Computed values

triclinic C11H12ClN3S2 (P-1) by r²SCAN+rVV10 -> B/G ratio 2.66, longitudinal wave velocity 3.51 km s⁻¹, S-wave velocity V_S 1.76 km s⁻¹, Debye velocity 1.97 km s⁻¹, characteristic Debye temperature Θ 267 K, minimal lattice thermal conductivity (k_min) 0.81 W/(m·K)
hexagonal Zr6RuAl2 (P-62m) by DFT (r2SCAN) (remark: metallic, and in good metals electrons carry most of the heat) -> B/G ratio 2.10, longitudinal wave velocity 5.37 km s⁻¹, S-wave velocity V_S 2.90 km s⁻¹, Debye velocity 3.24 km s⁻¹, characteristic Debye temperature Θ 351 K, minimal lattice thermal conductivity (k_min) 0.83 W/(m·K)
orthorhombic NdCrB4 (Pbam) by DFT (r2SCAN) (remark: metallic, and in good metals electrons carry most of the heat) -> B/G ratio 1.01, longitudinal wave velocity 8.40 km s⁻¹, S-wave velocity V_S 5.48 km s⁻¹, Debye velocity 6.01 km s⁻¹, characteristic Debye temperature Θ 816 K, minimal lattice thermal conductivity (k_min) 2.2 W/(m·K)
GdFe6Ga6 (Immm) by DFT (r2SCAN) (remark: metallic, and in good metals electrons carry most of the heat) -> B/G ratio 1.78, longitudinal wave velocity 5.18 km s⁻¹, S-wave velocity V_S 2.94 km s⁻¹, Debye velocity 3.26 km s⁻¹, characteristic Debye temperature Θ 400 K, minimal lattice thermal conductivity (k_min) 1.0 W/(m·K)
monoclinic Y2AlSiC (P21/m) by DFT (r2SCAN) (remark: metallic, and in good metals electrons carry most of the heat) -> B/G ratio 1.56, longitudinal wave velocity 6.38 km s⁻¹, S-wave velocity V_S 3.75 km s⁻¹, Debye velocity 4.15 km s⁻¹, characteristic Debye temperature Θ 458 K, minimal lattice thermal conductivity (k_min) 1.1 W/(m·K)
cubic Ca3YAs3 (P213) by DFT (r2SCAN) -> B/G ratio 1.58, longitudinal wave velocity 4.94 km s⁻¹, S-wave velocity V_S 2.90 km s⁻¹, Debye velocity 3.21 km s⁻¹, characteristic Debye temperature Θ 327 K, minimal lattice thermal conductivity (k_min) 0.70 W/(m·K)
trigonal Ba9Bi3N2 (P-3m1) by r²SCAN+rVV10 (remark: metallic, and in good metals electrons carry most of the heat) -> B/G ratio 1.62, longitudinal wave velocity 2.89 km s⁻¹, S-wave velocity V_S 1.68 km s⁻¹, Debye velocity 1.87 km s⁻¹, characteristic Debye temperature Θ 169 K, minimal lattice thermal conductivity (k_min) 0.32 W/(m·K)
orthorhombic LaBiAl2O6 (Imm2) by DFT (r2SCAN) -> B/G ratio 1.51, longitudinal wave velocity 6.45 km s⁻¹, S-wave velocity V_S 3.83 km s⁻¹, Debye velocity 4.24 km s⁻¹, characteristic Debye temperature Θ 567 K, minimal lattice thermal conductivity (k_min) 1.6 W/(m·K)
trigonal Sr2Co3 (P-3m1) by r²SCAN+rVV10 (remark: metallic, and in good metals electrons carry most of the heat) -> B/G ratio 2.63, longitudinal wave velocity 3.67 km s⁻¹, S-wave velocity V_S 1.84 km s⁻¹, Debye velocity 2.07 km s⁻¹, characteristic Debye temperature Θ 209 K, minimal lattice thermal conductivity (k_min) 0.47 W/(m·K)
orthorhombic Ca3Pd4Sb4 (Immm) by DFT (r2SCAN) (remark: metallic, and in good metals electrons carry most of the heat) -> B/G ratio 2.18, longitudinal wave velocity 4.37 km s⁻¹, S-wave velocity V_S 2.33 km s⁻¹, Debye velocity 2.60 km s⁻¹, characteristic Debye temperature Θ 276 K, minimal lattice thermal conductivity (k_min) 0.64 W/(m·K)
SrLa2Ta2N6 (I4/mmm) by DFT (r2SCAN) -> B/G ratio 1.79, longitudinal wave velocity 5.55 km s⁻¹, S-wave velocity V_S 3.14 km s⁻¹, Debye velocity 3.49 km s⁻¹, characteristic Debye temperature Θ 418 K, minimal lattice thermal conductivity (k_min) 1.1 W/(m·K)
monoclinic silver(I) thiocyanate by DFT (r2SCAN) -> B/G ratio 2.91, longitudinal wave velocity 2.97 km s⁻¹, S-wave velocity V_S 1.44 km s⁻¹, Debye velocity 1.62 km s⁻¹, characteristic Debye temperature Θ 184 K, minimal lattice thermal conductivity (k_min) 0.48 W/(m·K)
Hg2TeS (I-42d) by r²SCAN+rVV10 -> B/G ratio 3.91, longitudinal wave velocity 2.96 km s⁻¹, S-wave velocity V_S 1.29 km s⁻¹, Debye velocity 1.46 km s⁻¹, characteristic Debye temperature Θ 140 K, minimal lattice thermal conductivity (k_min) 0.32 W/(m·K)
SmRuSi (P4/nmm) by DFT (r2SCAN) (remark: metallic, and in good metals electrons carry most of the heat) -> B/G ratio 1.82, longitudinal wave velocity 4.65 km s⁻¹, S-wave velocity V_S 2.62 km s⁻¹, Debye velocity 2.91 km s⁻¹, characteristic Debye temperature Θ 320 K, minimal lattice thermal conductivity (k_min) 0.75 W/(m·K)
orthorhombic Ca3Au7Sn2Ge2 (Imm2) by DFT (r2SCAN) (remark: metallic, and in good metals electrons carry most of the heat) -> B/G ratio 3.10, longitudinal wave velocity 3.33 km s⁻¹, S-wave velocity V_S 1.58 km s⁻¹, Debye velocity 1.78 km s⁻¹, characteristic Debye temperature Θ 192 K, minimal lattice thermal conductivity (k_min) 0.47 W/(m·K)
tetragonal VNi4Pt3 (I4/mmm) by DFT (r2SCAN) (remark: metallic, and in good metals electrons carry most of the heat) -> B/G ratio 2.25, longitudinal wave velocity 5.00 km s⁻¹, S-wave velocity V_S 2.64 km s⁻¹, Debye velocity 2.95 km s⁻¹, characteristic Debye temperature Θ 377 K, minimal lattice thermal conductivity (k_min) 1.1 W/(m·K)